First-principles data

Within HSE, an equimolar mixed monolayer of CH₃, H and SH on +1%-strained Si(111) is found to have an E_ea of 3.86 eV.